Task: estimate the DFT-r2SCAN result for monoclinic BiMnO$_{3}$ (C2/c, monoclinic) (opposite spins on successive (100) layers).
Answer: net spin moment 0.2 μ_B/atom
As measured, BiMnO3 (monoclinic perovskite, C2/c) has a saturation moment per atom of 0.72 μB.